Simulation summary

Within r2SCAN shifted to the HSE06 gap, DyGdRb2O4 (P-3m1) is found to have a n(0) of 1.85, a high-frequency relative permittivity of 3.41, a n at 589 nm of 1.88, a birefringence Δn at long wavelengths of 0.065, a birefringence at 589 nm of 0.069 and an Abbe number of 41.